DFT results

* In$_{6}$Fe$_{6}$Sc (space group #71): DFT-r2SCAN Bader volume averaged over Sc sites 12.6 Å^3, Bader volume averaged over Fe sites 14.2 Å^3, Bader volume averaged over In sites 20.9 Å^3
* strontium zirconate (space group #127): DFT-r2SCAN Bader volume averaged over Sr sites 16.8 Å^3, Bader volume averaged over Zr sites 9.8 Å^3, Bader volume averaged over O sites 14.4 Å^3
* RhMgYSi$_{2}$ (space group #12): DFT-r2SCAN Bader volume averaged over Y sites 15.2 Å^3, Bader volume averaged over Mg sites 7.1 Å^3, Bader volume averaged over Rh sites 22.1 Å^3, Bader volume averaged over Si sites 23.8 Å^3
* HfZr2Ni2Pd2P4 (space group Pm): DFT-r2SCAN Bader volume averaged over Hf sites 12.8 Å^3, Bader volume averaged over Zr sites 13.2 Å^3, Bader volume averaged over Ni sites 12.0 Å^3, Bader volume averaged over Pd sites 17.5 Å^3, Bader volume averaged over P sites 18.7 Å^3